We ran PBEsol on monoclinic RbAgAu₂Se₂ [C2/m] and found that its unit cell volume (12 atoms) is 342.9 Å³ and its volume per atom is 28.57 Å³.
We ran SevenNet-l3i5 (machine-learned potential) on trigonal Hg₂SSe [P3m1] and found that its unit cell volume is 231.9 Å³, its number of formula units Z is 2 and its volume per atom is 28.99 Å³.
When trigonal Te [P3₁21] is calculated with PET-MAD-S 1.6+D3(BJ) (machine-learned potential), the unit cell volume (3 atoms) is 104.7 Å³.
When tetragonal TaNbSe₅ [I4mm] is calculated with MACE-MPA-0 (machine-learned potential), the unit cell volume (14 atoms) is 567.0 Å³.